Computed values

r2SCAN, for the best-conducting or the mean polarisation run on Pr3RuCl3 (Pnma) (remark: above a zero of ε1 at 0.56 eV that is too damped to count) finished: lowest plasmon excitation energy (polarization-averaged or polarized along the best-conducting direction) = 10.66 eV